Formula; Symmetry; Method; Result
Ag5In2Ga2; C2/m, No. 12; r2SCAN; C46 -12.6 GPa
Cu6InSn; Pmm2, No. 25; r2SCAN; "C11 214 GPa; C12 94.1 GPa; C13 104 GPa; C22 184 GPa; C23 90.9 GPa; C33 155 GPa"